Hf5NiRu4 [P4/mmm] by r2SCAN -> E_above_hull 37 meV per atom, E_coh per atom 6.92 eV atom⁻¹, DOS at EF 0.30 per eV per atom, Sommerfeld constant without mass enhancement 7.2 mJ/(mol K²), crystal density 13.49 g/cm^3, ΔEf with SOC -0.764 eV atom⁻¹
MgNbPtCu [F-43m] by r2SCAN -> E_above_hull 109 meV per atom, E_coh per atom 4.81 eV atom⁻¹, DOS at EF 0.22 per eV per atom, Sommerfeld constant without mass enhancement 2.12 mJ/(mol K²), crystal density 10.02 g/cm^3, ΔEf with SOC -0.382 eV atom⁻¹
Rb2LaNb2O7 [Cmcm] by r2SCAN -> E_above_hull 0.0 meV per atom, E_coh per atom 6.10 eV atom⁻¹, DOS at EF 0.10 per eV per atom, Sommerfeld constant without mass enhancement 2.9 mJ/(mol K²), crystal density 5.54 g/cm^3
La2Pt4Ga3Bi [P-4m2] by r2SCAN -> E_above_hull 69 meV per atom, E_coh per atom 5.10 eV atom⁻¹, DOS at EF 0.50 per eV per atom, Sommerfeld constant without mass enhancement 11.9 mJ/(mol K²), crystal density 11.75 g/cm^3, ΔEf with SOC -0.923 eV atom⁻¹
Ga4N3P [Cm] by r2SCAN -> frequency of the lowest Γ-point optical mode (negative values denote imaginary frequencies) 97.38 cm^-1, orientation-averaged linear thermal expansion coefficient αL(300 K) 4.631 ppm/°C, mean Gruneisen parameter ⟨γ⟩ (300 K) 0.867, Cp at 300 K 154.08 J/(mol K), S at 298.15 K 154.32 J/(mol K)
MnCo4Al5 [P4/mmm] by r2SCAN -> E_above_hull 10 meV per atom, E_coh per atom 4.49 eV atom⁻¹, DOS at EF 0.30 per eV per atom, Sommerfeld constant without mass enhancement 7.1 mJ/(mol K²), crystal density 6.02 g/cm^3
Ti8Co7Ir [I4/mmm], under 12 GPa by PBEsol+DMFT -> electronic specific heat coefficient 75.09 mJ/(mol K²)
BaAg2SiS4 [I222] by r2SCAN -> CV at 50 K 73.6 J/(mol K), CV at 100 K 120.0 J/(mol K), CV at 200 K 163.2 J/(mol K), CV at 298 K 180.0 J/(mol K), CV at 600 K 194.4 J/(mol K), CV at 1000 K 197.6 J/(mol K)
Pd3V2S8 [P-3m1] by r2SCAN+rVV10 -> lattice vibrational entropy at 50 K 48 J/(mol K), lattice vibrational entropy at 100 K 127 J/(mol K), lattice vibrational entropy at 200 K 269 J/(mol K), lattice vibrational entropy at 298 K 374 J/(mol K), lattice vibrational entropy at 600 K 584 J/(mol K), lattice vibrational entropy at 1000 K 746 J/(mol K)
Ca5ScAu6 [Cmmm] by r2SCAN -> E_above_hull 43 meV per atom, E_coh per atom 3.73 eV atom⁻¹, DOS at EF 0.66 per eV per atom, Sommerfeld constant without mass enhancement 18.6 mJ/(mol K²), crystal density 8.71 g/cm^3, ΔEf with SOC -0.827 eV atom⁻¹
Yb2Ti2O5Se2 [C2/m] by r2SCAN -> E_above_hull 30 meV per atom, E_coh per atom 5.88 eV atom⁻¹, DOS at EF 0.65 per eV per atom, Sommerfeld constant without mass enhancement 16.9 mJ/(mol K²), crystal density 6.64 g/cm^3, ΔEf with SOC -2.933 eV atom⁻¹
Hf8Ru3Pt [P4/mmm] by PBEsol+DMFT -> electronic specific heat coefficient 27.30 mJ/(mol K²)